First-principles data

Crystal, Space group, Case, Method, Remark, Result
AsFO4Sn, Pnma, -, r2SCAN meta-GGA, -, electron effective mass 0.38 m_e
Sm–Ga2AsSb(001) interface, -, -, r2SCAN with HSE06 band edges, this method failed a lab check: a barrier's change between two contacts on one III–V crystal; this method failed a lab check: a barrier's change between two nitrides or other such compounds on Si or Ge; 4f levels left out, n-type Schottky barrier height -0.285 eV; p-type Schottky barrier height 0.697 eV
magnesium metagermanate ilmenite, -, "ε_[1-100] = -1.5%, uniaxial", DFT-LDA, -, hole effective mass (harmonic mean over directions) 1.596 m_e
NiP2SrTi, I-4m2, -, r2SCAN meta-GGA, -, Fermi-level DOS projected onto Sr 4d orbitals (per eV per Sr atom) 0.031; Fermi-level DOS projected onto Ti 3d orbitals (per eV per Ti atom) 0.19; Fermi-level DOS projected onto Ni 3d orbitals (per eV per Ni atom) 0.19; Fermi-level DOS projected onto P 3p orbitals (per eV per P atom) 0.026
GeI6U, C2/m, -, r2SCAN+rVV10, -, net spin moment 0.00 Bohr magnetons per atom
Na2Co2WO6, R3m, -, r2SCAN+U, -, formation energy per atom -1.83 eV/atom
LuSi–AlGaN2(10-10) interface, -, -, r2SCAN with HSE06 band edges, this method failed its lab check, n-type Schottky barrier height 1.75 eV; p-type Schottky barrier height 2.43 eV
La3Mn2N3Si2, I4/mmm, -, r2SCAN meta-GGA, -, DOS(EF) 0.18 per eV per atom
cubic BeS(110) with a cubic Ar(110) overlayer, -, -, r2SCAN+rVV10, -, ideal work of separation (W_sep) 0.0852 J m⁻²; closest atomic contact across the interface 3.47 Å; interface dipole potential -0.146 eV
Ag2BaGeS2Se2, C2, -, r2SCAN+rVV10, -, theoretical electronic band gap 0.74 eV
AgCuHgSiS4, I-4, "S vacancy, in the growth that favours it most", r2SCAN with HSE06 band edges, further charges may be stable, energy of formation for net charge +2 with the electron chemical potential at the VBM 0.65 eV; energy of formation for net charge 0 with the electron chemical potential at the VBM 1.27 eV; energy of formation for net charge -1 with the electron chemical potential at the VBM 2.84 eV; energy of formation for net charge -2 with the electron chemical potential at the VBM 4.56 eV
B2NiTa2, Immm, -, r2SCAN meta-GGA, -, worst-axis resistivity scaling figure of merit ρ0 × λ 16.7 ×10⁻¹⁶ Ω m²